Ba$_2$SrCl$_6$ [P-62m] was studied in DFT-PBEsol, where its heat of formation equals -2.62 eV/atom.
Within DFT-r2SCAN, Zr$_2$SnP [R3m] is found to have a bare Drude plasma energy of 4.22 eV, a lowest bare plasma energy over all polarisations of 3.50 eV, a lowest plasmon energy ħω_pl of 17.36 eV, a percentage of solar radiation absorbed by an opaque slab of 47 %, a fraction of daylight transmitted by a 10-nm-thick film of 23 % and a hyperbolic window width of 0.00 eV.
Ni$_5$Cu$_2$Au$_2$ [Immm] (biaxially strained by +1% in the (001) plane) was studied in DFT-PBEsol, where its net magnetic moment μ equals 0.20 μ_B/atom.
Within DFT-r2SCAN, TaFeRhZn [F-43m] is found to have a 5d-projected local density of states at the Fermi level per eV per tantalum atom of 0.31, a 3d-projected local density of states at the Fermi level per eV per iron atom of 1.32, a 4d-projected local density of states at the Fermi level per eV per rhodium atom of 0.37 and a 3d-projected local density of states at the Fermi level per eV per zinc atom of 0.018.
ordered KNa$_{0.5}$Li$_{0.5}$Te$_{0.25}$Se$_{0.75}$ [Fmm2] was studied in DFT-PBEsol, where its cell volume per atom equals 27.7 Å³/atom.
Within DFT-r2SCAN, Ag$_9$Zn$_2$In [P4/mmm] is found to have a ⟨ε$_2$^inter⟩ (800–2500 nm) of 22.
Within DFT-r2SCAN, YSc$_3$Al$_4$ [Pmma] is found to have an average Bader volume of Y of 17.2 Å3, an average Bader volume of Sc of 13.0 Å3 and an average Bader volume of Al of 26.5 Å3.
Within DFT-r2SCAN, Sr3SnBr4F4 [P4mm] is found to have a computed direct band gap of 3.72 eV and a computed E$_g$ (with SOC) of 3.18 eV.
Within DFT (LDA), Zn$_2$PbTe$_4$ [I-42m] is found to have a cell volume per atom of 30.5 Å³/atom.
Experimentally, NaI (Fm-3m) has a formation enthalpy of -287.8 kJ/mol (298 K). NaI [Fm-3m] was studied in PBE+D3, where its heat of formation equals -1.31 eV/atom.
UTe2Br2 [P-1] was studied in r2SCAN+rVV10, where its hole DOS mass m$_{dh}$ equals 5.5 m0, its VB effective density of states at 300 K equals 3.2e+20 per cm³ and its separation of the two highest valence bands in the VBM spin channel equals 0.00 eV.
Free holes in ZrCuSiAs [P4/nmm] was studied in r2SCAN + SOC (remark: The undoped crystal's own electrons and holes change the coefficient by 10 μV/K or more up to 10²¹ per cm³ at 300 K, up to 10²¹ at 600 K and up to 10²¹ at 900 K, and the second set's often at heavier doping and lower temperature too. Those values, of which some even have their sign reversed, hang on the overlap, and on giving electrons and holes the same relaxation time. r2SCAN can close a real gap. HSE06 gives these bands no gap), where its thermoelectric power (TEP) at 300 K with doping of 1e+19 per cubic centimetre equals -7 μV/K and its thermoelectric power (TEP) at 300 K with doping of 1e+21 per cubic centimetre equals -16 μV/K.
Cs$_2$Li$_3$GaO$_4$ [Ibam] was studied in DFT-r2SCAN, where its computed direct band gap equals 4.67 eV.
Within DFT-r2SCAN, ZnSnN2 [P-4m2] (temperature: 300) is found to have a κ$_L$ along c at 300 K (r2SCAN-BTE) of 51.32 W m⁻¹ K⁻¹.
Within DFT-r2SCAN, La$_3$Al$_2$O$_7$ [I4/mmm] is found to have a fraction of daylight transmitted by a 10-nm-thick film of 85 %, a hyperbolic window width of 0.42 eV and a ⟨ε$_2$^inter⟩ (800–2500 nm) of 2.1.
Within DFT-r2SCAN, TiAl [Cmcm] is found to have a ρλ along the worst axis of 18.7 ×10⁻¹⁶ Ω m².